First-principles data

V<sub>2</sub>Ni<sub>3</sub>Si [No. 194] by r2SCAN + SOC -> orbital magnetic moment of vanadium with spins along the a axis -0.005 μB, orbital magnetic moment of nickel with spins along the a axis 0.014 μB